Simulation summary

With DFT (r2SCAN), we obtain for YCo2Sb2 (P4/nmm) an electric field gradient (EFG) V_zz at yttrium nuclei of 0.52 ×10²¹ V/m² and an Y-site field-gradient asymmetry parameter of 0.00.
With r2SCAN+rVV10, we obtain for CsRbNaBi (P-3m1) an electric field gradient (EFG) V_zz at cesium nuclei of -2.34 ×10²¹ V/m², a Cs-site field-gradient asymmetry parameter of 0.00, a Cs quadrupolar coupling magnitude of 0.194 MHz, a frequency of the uppermost Cs NQR line of 0.042 MHz, an electric field gradient (EFG) V_zz at rubidium nuclei of -1.23 ×10²¹ V/m² and a Rb-site field-gradient asymmetry parameter of 0.00.
With DFT (r2SCAN), we obtain for ScSnH (P-6m2) an electric field gradient (EFG) V_zz at scandium nuclei of 3.72 ×10²¹ V/m², a Sc-site field-gradient asymmetry parameter of 0.00, a Sc quadrupolar coupling magnitude of 19.8 MHz, a frequency of the uppermost Sc NQR line of 4.24 MHz, an electric field gradient (EFG) V_zz at tin nuclei of -32.0 ×10²¹ V/m² and a Sn-site field-gradient asymmetry parameter of 0.00.
With r2SCAN+rVV10, we obtain for LaHCl2 (R3m) an electric field gradient (EFG) V_zz at lanthanum nuclei of 12.0 ×10²¹ V/m², a La-site field-gradient asymmetry parameter of 0.00, a La quadrupolar coupling magnitude of 59.5 MHz, a frequency of the uppermost La NQR line of 12.8 MHz, an electric field gradient (EFG) V_zz at hydrogen nuclei of -0.42 ×10²¹ V/m² and a H-site field-gradient asymmetry parameter of 0.00.